SevenNet-l3i5 (machine-learned potential) predicts that RuCo4Cu4 [I4/mmm] has a bulk modulus of 228 GPa.
r2SCAN with HSE06 band edges gives Li$_{\mathrm{Sr}}$ in Sr$_6$CaHf(BO$_3$)$_6$ [R$\bar{3}$] (in the growth that favours it most) (remark: further charges may be stable) a formation energy ΔE$_f$ with the Fermi level at the center of the bandgap of 0.05 eV.
DFT (r2SCAN) predicts that MgSiAsP [I2$_1$2$_1$2$_1$] (at 600 K) has a phonon frequency below which 50% of the heat is carried for a grain size of 100 nm of 72 cm⁻¹ and a phonon frequency below which 90% of the heat is carried for a grain size of 100 nm of 187 cm⁻¹.
DFT (r2SCAN) predicts that amorphous HfO$_2$-La$_2$O$_3$-TiO$_2$ (molar ratio 83:6.4:10.6) (remark: a learned potential made the glass) has a static relative permittivity ε$_r$ of 20.1.
r2SCAN+rVV10 gives Cs$_2$MnSnTe$_4$ [Fddd] (at 300 K) a 50% quantile of the κ$_L$-weighted phonon frequency distribution of 25 cm⁻¹ and a 90% quantile of the κ$_L$-weighted phonon frequency distribution of 177 cm⁻¹.
DFT (r2SCAN) gives Ba$_9$Pb$_3$N$_2$ [P$\bar{3}$m1] a mean Bader atomic volume of barium of 32.6 Å^3, a mean Bader atomic volume of lead of 63.8 Å^3 and a mean Bader atomic volume of nitrogen of 18.4 Å^3.
r2SCAN+U predicts that Ba$_2$Sr$_2$BiNi$_8$V$_7$O$_{32}$ [P1] has a theoretical E$_g$^dir of 2.02 eV and a theoretical energy gap including spin-orbit interaction of 2.00 eV.
r2SCAN+rVV10 gives spinel Y$_2$CdS$_4$ [Fd$\bar{3}$m] (at 300 K) a median mean free path of heat-carrying phonons of 130 nm, a median group velocity v$_g$ of the heat carriers of 2.3 km s⁻¹ and a median lifetime of heat-carrying phonons of 56 ps.